[r2SCAN+rVV10] triclinic C14H10N2O2 (P-1, no. 2): per-atom electron population of the occupied N(2p) states = 3.5, N 2p-band center vs. VBM (occupied states) = -3.03 eV
[r2SCAN+rVV10] monoclinic Cs3GeAsSe5 (P21/c, no. 14): per-atom electron population of the occupied Cs(5p) states = 6.0, Cs 5p-band center vs. VBM (occupied states) = -7.80 eV, per-atom electron population of the occupied Ge(4s) states = 1.3, Ge 4s-band center vs. VBM (occupied states) = -9.00 eV, per-atom electron population of the occupied Ge(4p) states = 2.3, per-atom electron population of the occupied As(4s) states = 1.8
[r²SCAN] triclinic Li6Zn3(BO3)4 (P-1, no. 2): per-atom electron population of the occupied Zn(3d) states = 9.9, Zn 3d-band center vs. VBM (occupied states) = -4.22 eV, per-atom electron population of the occupied B(2p) states = 1.0, B 2p-band center vs. VBM (occupied states) = -4.47 eV, per-atom electron population of the occupied O(2p) states = 5.2, O 2p-band center vs. VBM (occupied states) = -2.85 eV
[r²SCAN] orthorhombic SrZrO3 (strontium zirconate) (Imma, no. 74): per-atom electron population of the occupied Zr(4d) states = 1.8, Zr 4d-band center vs. VBM (occupied states) = -2.66 eV, per-atom electron population of the occupied O(2p) states = 5.1, O 2p-band center vs. VBM (occupied states) = -1.58 eV
[r²SCAN] Al2CO (Pna21): per-atom electron population of the occupied Al(3p) states = 1.2, Al 3p-band center vs. VBM (occupied states) = -5.47 eV, per-atom electron population of the occupied C(2p) states = 4.0, C 2p-band center vs. VBM (occupied states) = -1.65 eV, per-atom electron population of the occupied O(2p) states = 5.1, O 2p-band center vs. VBM (occupied states) = -5.89 eV
[r2SCAN+rVV10] rhombohedral Ba8SbP3I4 (R-3m, no. 166): per-atom electron population of the occupied P(3p) states = 5.0, P 3p-band center vs. VBM (occupied states) = -0.45 eV, per-atom electron population of the occupied I(5p) states = 5.7, I 5p-band center vs. VBM (occupied states) = -3.59 eV
[r²SCAN] orthorhombic Mg5ZrAu6 (Immm, no. 71): per-atom electron population of the occupied Zr(4d) states = 3.4, band center ε_4d − E_F of occupied Zr states = -2.79 eV, per-atom electron population of the occupied Au(5d) states = 9.8, band center ε_5d − E_F of occupied Au states = -5.11 eV
[r²SCAN] tetragonal Ba2AuIn7 (P-4m2, no. 115): per-atom electron population of the occupied Ba(5p) states = 6.0, band center ε_5p − E_F of occupied Ba states = -14.09 eV, per-atom electron population of the occupied Au(5d) states = 9.7, band center ε_5d − E_F of occupied Au states = -4.33 eV, per-atom electron population of the occupied In(5s) states = 1.2, band center ε_5s − E_F of occupied In states = -5.71 eV
[r²SCAN] tetragonal HfPd9Ga2 (P4/mmm, no. 123): per-atom electron population of the occupied Ga(4p) states = 1.9, band center ε_4p − E_F of occupied Ga states = -3.78 eV
[r²SCAN] tetragonal Rh5In4Ga (P4/mmm, no. 123): per-atom electron population of the occupied Rh(4d) states = 8.5, band center ε_4d − E_F of occupied Rh states = -2.53 eV, per-atom electron population of the occupied In(5s) states = 0.9, band center ε_5s − E_F of occupied In states = -7.01 eV, per-atom electron population of the occupied In(5p) states = 2.0, band center ε_5p − E_F of occupied In states = -4.24 eV
[r²SCAN] Zr2Fe2Ga (P4/mbm): per-atom electron population of the occupied Zr(4d) states = 3.2, band center ε_4d − E_F of occupied Zr states = -2.22 eV, per-atom electron population of the occupied Fe(3d) states = 6.8, band center ε_3d − E_F of occupied Fe states = -2.51 eV, per-atom electron population of the occupied Ga(4s) states = 1.2, band center ε_4s − E_F of occupied Ga states = -6.77 eV
[r²SCAN] monoclinic La8CoCu2 (C2/m, no. 12): per-atom electron population of the occupied Cu(3d) states = 9.6, band center ε_3d − E_F of occupied Cu states = -3.19 eV
[r²SCAN] monoclinic Li5BiO5 (C2/m, no. 12): per-atom electron population of the occupied Bi(6s) states = 0.9, Bi 6s-band center vs. VBM (occupied states) = -8.36 eV, per-atom electron population of the occupied Bi(6p) states = 1.1, Bi 6p-band center vs. VBM (occupied states) = -3.76 eV, per-atom electron population of the occupied O(2p) states = 5.2, O 2p-band center vs. VBM (occupied states) = -1.61 eV
[r2SCAN+rVV10] triclinic KZrCl14 (P1, no. 1): per-atom electron population of the occupied K(3p) states = 6.0, K 3p-band center vs. VBM (occupied states) = -11.84 eV, per-atom electron population of the occupied Zr(4d) states = 2.4, per-atom electron population of the occupied Cl(3p) states = 5.1, Cl 3p-band center vs. VBM (occupied states) = -2.13 eV
[r2SCAN+rVV10] orthorhombic Mg2CdSeS2 (Cmc21, no. 36): per-atom electron population of the occupied Cd(4d) states = 10, Cd 4d-band center vs. VBM (occupied states) = -7.16 eV, per-atom electron population of the occupied Se(4p) states = 5.3, Se 4p-band center vs. VBM (occupied states) = -1.23 eV, per-atom electron population of the occupied S(3p) states = 5.4, S 3p-band center vs. VBM (occupied states) = -1.73 eV
[r2SCAN+rVV10] triclinic Hg6As2ICl2 (P-1, no. 2): per-atom electron population of the occupied I(5p) states = 5.6, band center ε_5p − E_F of occupied I states = -2.88 eV, per-atom electron population of the occupied Cl(3p) states = 5.7, band center ε_3p − E_F of occupied Cl states = -3.73 eV
[r2SCAN+U] Ac4Co3FeO12 (P-1): per-atom electron population of the occupied Ac(5f) states = 0.4, Ac 5f-band center vs. VBM (occupied states) = -3.15 eV, per-atom electron population of the occupied O(2p) states = 4.9, O 2p-band center vs. VBM (occupied states) = -3.06 eV
[r2SCAN+rVV10] hexagonal SnAsSe3 (P63mc, no. 186): per-atom electron population of the occupied Sn(5s) states = 1.6, band center ε_5s − E_F of occupied Sn states = -6.77 eV, per-atom electron population of the occupied Sn(5p) states = 2.0, per-atom electron population of the occupied As(4s) states = 1.9, band center ε_4s − E_F of occupied As states = -10.71 eV, per-atom electron population of the occupied As(4p) states = 2.7
[r²SCAN] orthorhombic La6Zn5Si (Cmmm, no. 65): per-atom electron population of the occupied La(5d) states = 2.6, band center ε_5d − E_F of occupied La states = -1.66 eV, per-atom electron population of the occupied La(4f) states = 0.2, band center ε_4f − E_F of occupied La states = -0.98 eV, per-atom electron population of the occupied Zn(3d) states = 9.9, band center ε_3d − E_F of occupied Zn states = -7.19 eV
[r2SCAN+U] Ca2PbNpO6 (R3): per-atom electron population of the occupied Pb(6s) states = 1.8, Pb 6s-band center vs. VBM (occupied states) = -5.76 eV, per-atom electron population of the occupied Pb(6p) states = 0.9, Pb 6p-band center vs. VBM (occupied states) = -3.30 eV, per-atom electron population of the occupied Np(6d) states = 1.7, Np 6d-band center vs. VBM (occupied states) = -3.55 eV
[r2SCAN+rVV10] RaHfAs2 (R-3m): per-atom electron population of the occupied Hf(5d) states = 2.7, per-atom electron population of the occupied As(4s) states = 1.7, band center ε_4s − E_F of occupied As states = -10.28 eV, per-atom electron population of the occupied As(4p) states = 4.3, band center ε_4p − E_F of occupied As states = -2.29 eV
[r²SCAN] RhPtCuGa (F-43m): per-atom electron population of the occupied Ga(4s) states = 1.2, band center ε_4s − E_F of occupied Ga states = -7.48 eV, per-atom electron population of the occupied Ga(4p) states = 2.3, band center ε_4p − E_F of occupied Ga states = -4.35 eV
[r²SCAN] orthorhombic Sr6NiGa (Amm2, no. 38): per-atom electron population of the occupied Ni(3d) states = 9.1, band center ε_3d − E_F of occupied Ni states = -1.61 eV, per-atom electron population of the occupied Ga(4s) states = 1.7, band center ε_4s − E_F of occupied Ga states = -6.12 eV, per-atom electron population of the occupied Ga(4p) states = 3.2, band center ε_4p − E_F of occupied Ga states = -1.83 eV
[r²SCAN] orthorhombic YAuGa (Imm2, no. 44): per-atom electron population of the occupied Y(4d) states = 2.0, band center ε_4d − E_F of occupied Y states = -2.74 eV, per-atom electron population of the occupied Au(5d) states = 9.5, band center ε_5d − E_F of occupied Au states = -5.24 eV, per-atom electron population of the occupied Ga(4s) states = 1.2, band center ε_4s − E_F of occupied Ga states = -6.79 eV